Calculated properties

At the DFT (r2SCAN) level, Ti3Pt2Zn [Pmma, #51] shows a total spin moment of 0.00 μB/formula unit.

At the r2SCAN+rVV10 level, diyttrium trisulfide (Y2S3) [R-3m, #166] shows a total spin moment of 0.00 μB/formula unit.